[DFT (r2SCAN)] Co6Ga2Se7S2 (F222): magnetic moment per formula unit = 0.00 μB
[DFT (r2SCAN)] tetragonal Ba2AgTeO6 (No. 87): magnetic moment = 0.00 μB/formula unit